DFT results

vdW-DF2 run on Ag2AlBO4 in I-4 finished: unit cell volume = 190.4 Å³, number of atoms in the cell = 16